* Sr<sub>4</sub>IrO<sub>6</sub> [R-3c], O 1s core level, reference: IrO2, in space group 136: DFT (r2SCAN) initial-state shift -1.92 eV
* Eu<sub>7</sub>Cl<sub>2</sub>F<sub>12</sub> [P-6], F 1s core level, reference: LiF, in space group 225: DFT (r2SCAN) initial-state shift 7.00 eV